According to r2SCAN meta-GGA, HfZr<sub>2</sub>RhAu<sub>2</sub>Al<sub>3</sub> in Amm2 has an absolute value of the nuclear quadrupole coupling constant of zirconium of 22.8 MHz, a highest Zr NQR frequency of 6.34 MHz, an EFG tensor eigenvalue V<sub>zz</sub> for Rh of -6.05 ×10²¹ V/m² and a Rh-site field-gradient asymmetry parameter of 0.05. At the r2SCAN meta-GGA level, Zr<sub>2</sub>TiPd<sub>4</sub>As<sub>4</sub> in Pm shows an atomic volume of 17.8 Å3/atom.